Computed values

crystal & symmetry & system & theory & remark & result \\
\hline
Ba2HoTaO6 & I4/m & electrons & HSE06 hybrid DFT & - & highest power factor over relaxation time (300 K) 24 ×10¹⁰ W/(m K² s); highest power factor over relaxation time (600 K) 64 ×10¹⁰ W/(m K² s); highest power factor over relaxation time (900 K) 100 ×10¹⁰ W/(m K² s) \\
Rb2NaGaF6 & Fm-3m & - & Boltzmann equation in the hybrid HSE06 & - & share of the lattice thermal conductivity that is tunnelling between modes at 300 K by the Boltzmann equation in HSE06 11.00 %; ratio of the best direction's lattice thermal conductivity to the worst's at 300 K by the Boltzmann equation in HSE06 1.00; lattice thermal conductivity in its worst direction at 300 K by the Boltzmann equation in HSE06 2.02 W/(m K); mean width of the phonons, as a share of their frequency, at 300 K by the Boltzmann equation in HSE06 5.70 %; mean lattice thermal conductivity in HSE06 at 300 K 2 W/(m K) \\
HfZrO4 & Pc & vacancy of Hf next to a vacancy of O, an ordered alloy & HSE06 hybrid DFT & v_Hf can rearrange into a lower defect & binding energy (positive if they attract) (v_Hf(-4) + v_O(+2) → v_Hf–v_O(-2)) 2.99 eV; binding energy (positive if they attract) (v_Hf(-4) + v_O(+1) → v_Hf–v_O(-3)) 1.73 eV \\
LaY3 & Cmcm & - & r2SCAN meta-GGA & - & resistivity times mean free path along worst axis 36.3 ×10⁻¹⁶ Ω m²; spin polarisation of current -21 % \\
Cs3MoF6 & I4/mmm & - & r²SCAN+U & - & electron mass (in the ab plane) 0.47 m_e; electron mass (along c) 0.56 m_e \\
InCu$_{2}$Tm$_{2}$ & P4/mbm, No. 127 & - & r2SCAN meta-GGA & - & electron phonon coupling lambda 0.56; three lowest branches share of lambda 23 %; superconducting temperature without 4f moments 1.3 K; superconducting temperature anisotropic without 4f moments 1.5 K; superconducting temperature by McMillan's formula without 4f moments 1.5 K; superconducting temperature by Allen and Dynes formula without 4f moments 1.5 K \\
InZn$_{4}$Sc$_{5}$ & P4/mmm, No. 123 & - & r2SCAN meta-GGA & - & electrons per atom (filled shells, In 5p) 2.6; band centre from the Fermi level (filled shells, In 5p) -2.53 eV \\
chalcostibite copper antimony disulphide & Pnma, No. 62 & $\mathrm{H_{i}}$ center & r²SCAN+rVV10 with HSE06 band edges & - & transition level above valence band (+1/-1) 1.06 eV; transition level below conduction band (+1/-1) 0.56 eV \\
Fe$_{9}$ZrY$_{2}$ & R-3m, No. 166 & - & r2SCAN meta-GGA & - & log moment slope with log volume 0.84; hydrostatic bulk modulus 113 GPa \\
BiSn2Te4 & Fdd2 & - & HSE06 hybrid DFT & - & calculated band gap 0.00 eV \\
lutetium orthoniobate & C2/m, No. 12 & - & r2SCAN meta-GGA & - & mean Bader charge (Lu) 2.23 e; mean Bader charge (Nb) 2.86 e; mean Bader charge (O) -1.27 e \\
ordered Ta$_{0.75}$Nb$_{0.25}$ & Cmcm, No. 63 & [001]–[100] shear strain: +3.38% & PBEsol+DMFT & - & calculated band gap 0.00 eV \\
BaLuAgTe3 & Cmcm & - & r²SCAN+rVV10 & - & volume 31.3 Å³/atom \\
Zn2SnGeP4 & I-4 & - & r2SCAN meta-GGA & signs depend on the cell's orientation & piezoelectric stress coefficient (e14) 0.03 C/m²; piezoelectric stress coefficient (e15) -0.01 C/m²; piezoelectric stress coefficient (e31) -0.02 C/m²; piezoelectric stress coefficient (e36) 0.05 C/m² \\
Ga2TeSeS & Cc & - & r²SCAN+rVV10 and r²SCAN & - & largest shear thickness coupling k2 1.3 %; largest clamped film e31f 0.24 C/m²; largest harvesting figure 0.48 GPa \\
glassy HfAlSiO$_{x}$ (Hf:Al:Si = 48:28:24) & - & - & r²SCAN+rVV10 & a learned potential made the glass; this method failed its lab check; its conductivities tend to be low & Allen-Feldman thermal conductivity at 300 K 0.765 W/(m K); thermal diffusivity at 300 K 0.327 mm²/s \\